DFT results

Formula & Symmetry & Case & Method & Result \\
\hline
rhombohedral Cr$_3$Ag$_2$SbS$_8$ & R-3m & calculated at 600 K & r2SCAN & cubic anharmonicity of the forces at classical thermal amplitudes as a percentage of the harmonic term 24; four-phonon share of heat-carrying phonon scattering in per cent 17; percentage contribution of tunneling to thermal conductivity 10 \\
HgMg4Se2Te3 & R3m & +0.8% uniaxial strain along [11-20] & r2SCAN & theoretical band-gap energy 1.18 eV \\